Within vdW-DF-cx, B2 CoAl (sheared by +1.2% between the [110] and [001] axes) is found to have a lowest optical phonon at the zone centre (negative if imaginary) of 330.1 cm⁻¹.
Zr2N2Se (P63/mmc) (-1% biaxial strain parallel to (0001)) was studied in r²SCAN, where its lowest optical phonon at the zone centre (negative if imaginary) equals 72.13 cm⁻¹.
TiPd7 (I4/mmm) was studied in GGA-PBEsol, where its lowest optical phonon at the zone centre (negative if imaginary) equals 109.7 cm⁻¹.
Within r²SCAN, Sc3Ru2Al (P4/mmm) is found to have a lowest optical phonon at the zone centre (negative if imaginary) of 112.7 cm⁻¹.
Within PET-OMat-S (machine-learned potential), GaAl2P2N (Imm2) is found to have a lowest optical phonon at the zone centre (negative if imaginary) of 110.7 cm⁻¹.
Within r²SCAN, double perovskite Sr2AlNbO6 (under uniaxial strain of +1.6% in the [110] direction) is found to have a lowest optical phonon at the zone centre (negative if imaginary) of 16.06 cm⁻¹, a mean electronic relative permittivity of 4.237 and a long-wavelength refractive index (mean over directions) of 2.058.
D022 VPd3 (I4/mmm) (+2% biaxial strain in the (001) plane) was studied in MEAM (force field), where its lowest optical phonon at the zone centre (negative if imaginary) equals 163.0 cm⁻¹.
FePd2Cu (P4/mmm) was studied in GGA-PBEsol, where its lowest optical phonon at the zone centre (negative if imaginary) equals 110.3 cm⁻¹.
Ti5WIr4 (P4/mmm) was studied in MACE-MPA-0 (machine-learned potential), where its lowest optical phonon at the zone centre (negative if imaginary) equals 48.73 cm⁻¹.
BeO (Pm-3n) was studied in PET-OMat-S (machine-learned potential), where its lowest optical phonon at the zone centre (negative if imaginary) equals 330.3 cm⁻¹, its mean lattice thermal conductivity at 300 K equals 64.33 W/(m K) and its mean lattice thermal conductivity at 300 K with a single isotope of each element equals 64.48 W/(m K). Experimentally, BeO (P63mc) has a thermal conductivity of 2.1 W/(cm K) (density 2.8 g/cm3).
wurtzite ZnS (P63mc) was studied in GGA-PBEsol, where its lowest optical phonon at the zone centre (negative if imaginary) equals 69.07 cm⁻¹, its mean lattice thermal conductivity at 300 K equals 40.56 W/(m K), its lattice thermal conductivity across the c axis at 300 K equals 40.69 W/(m K), its lattice thermal conductivity along the c axis at 300 K equals 40.31 W/(m K) and its mean lattice thermal conductivity at 300 K with a single isotope of each element equals 46.13 W/(m K). When ZnS (phase not stated) is measured, the thermal conductivity is 0.27 W/(cm K) (300 K, pulse method). When ZnS (wurtzite, P63mc) is measured, the thermal conductivity is 27 W/(m K) (in the basal plane).
BaScGeF (P4/nmm) was studied in SevenNet-0 (machine-learned potential), where its lowest optical phonon at the zone centre (negative if imaginary) equals 60.30 cm⁻¹.
Within GGA-PBEsol, Zn3IrSn8 (Pm-3m) is found to have a lowest optical phonon at the zone centre (negative if imaginary) of 49.48 cm⁻¹.
Ba2RuAlO6 (Fm-3m) (+1.5% shear strain between [110] and [001]) was studied in SevenNet-l3i5 (machine-learned potential) (remark: not the ground state), where its lowest optical phonon at the zone centre (negative if imaginary) equals 128.9 cm⁻¹.
LaAgO3 (R-3c) was studied in GGA-PBEsol, where its lowest optical phonon at the zone centre (negative if imaginary) equals -47.94 cm⁻¹.
Within DFT-LDA, LiSrAs (P-6m2) is found to have a lowest optical phonon at the zone centre (negative if imaginary) of 99.12 cm⁻¹.
Cd4SSe3 (R3m) was studied in GGA-PBEsol, where its lowest optical phonon at the zone centre (negative if imaginary) equals 27.59 cm⁻¹.
Within r²SCAN, Li2PbGeS4 (I-42m) (at the lattice parameters of Li2PbGeSe4) is found to have a lowest optical phonon at the zone centre (negative if imaginary) of -79.28 cm⁻¹, a mean electronic relative permittivity of 6.354, a long-wavelength refractive index (mean over directions) of 2.521 and a birefringence (extraordinary less ordinary index) of 0.091.
WZ InP (sheared by +1.5% between the [11-20] and [0001] axes) was studied in HSE, where its lowest optical phonon at the zone centre (negative if imaginary) equals 55.93 cm⁻¹.
Within HSE, Ta3NbCo4Ge4 (P-43m) (-0.5% uniaxial strain along [110]) is found to have a lowest optical phonon at the zone centre (negative if imaginary) of 120.1 cm⁻¹.
LuInSe2 (R3m) was studied in GGA-PBEsol, where its lowest optical phonon at the zone centre (negative if imaginary) equals 47.85 cm⁻¹.
Within GGA-PBEsol, CsGeO6I (P312) is found to have a lowest optical phonon at the zone centre (negative if imaginary) of 54.18 cm⁻¹, a mean electronic relative permittivity of 3.145, a long-wavelength refractive index (mean over directions) of 1.774 and a birefringence (extraordinary less ordinary index) of -0.211.
Cu5Al (F-43m) was studied in GGA-PBEsol, where its lowest optical phonon at the zone centre (negative if imaginary) equals -25.22 cm⁻¹.
Within HSE, rock-salt PbSe (Fm-3m) (-2.4% uniaxial strain along [111]) is found to have a lowest optical phonon at the zone centre (negative if imaginary) of 24.54 cm⁻¹.
MgAg2SiS4 (I-42m) was studied in DFT-LDA, where its lowest optical phonon at the zone centre (negative if imaginary) equals 53.20 cm⁻¹, its mean electronic relative permittivity equals 6.324, its long-wavelength refractive index (mean over directions) equals 2.515 and its birefringence (extraordinary less ordinary index) equals 0.137.
LaCaAuAg (F-43m) was studied in PET-OMat-S (machine-learned potential), where its lowest optical phonon at the zone centre (negative if imaginary) equals 45.62 cm⁻¹.
Within GGA-PBEsol, Mg2ScCu (F-43m) is found to have a lowest optical phonon at the zone centre (negative if imaginary) of 119.9 cm⁻¹, an electron-phonon coupling constant λ of 0.249 and an electrons' mean free path at 300 K of 8.235 nm.
Within r²SCAN, NiCo2Ga3 (P4/mmm) is found to have a lowest optical phonon at the zone centre (negative if imaginary) of 113.3 cm⁻¹.
Within GGA-PBEsol, Hf2PdAl3 (R-3m) is found to have a lowest optical phonon at the zone centre (negative if imaginary) of 107.3 cm⁻¹, a resistivity from phonons at 300 K (in the basal plane) of 44.03 μΩ cm, a resistivity from phonons at 300 K (along c) of 26.24 μΩ cm, an electron-phonon coupling constant λ of 0.346 and an electrons' mean free path at 300 K of 4.796 nm.
Within PET-MAD-S 1.6+D3(BJ) (machine-learned potential), BaLuLiS2Te (Cmcm) is found to have a lowest optical phonon at the zone centre (negative if imaginary) of 19.65 cm⁻¹.
pseudobrookite Sc2TiO5 was studied in r²SCAN, where its lowest optical phonon at the zone centre (negative if imaginary) equals 102.7 cm⁻¹, its mean lattice thermal conductivity at 300 K equals 9.063 W/(m K) and its mean lattice thermal conductivity at 300 K with a single isotope of each element equals 9.076 W/(m K).
Ga2AlBAs4 (R3m) was studied in GGA-PBEsol, where its lowest optical phonon at the zone centre (negative if imaginary) equals 51.81 cm⁻¹, its mean lattice thermal conductivity at 300 K equals 18.42 W/(m K), its lattice thermal conductivity across the c axis at 300 K equals 19.86 W/(m K) and its mean lattice thermal conductivity at 300 K with a single isotope of each element equals 18.71 W/(m K).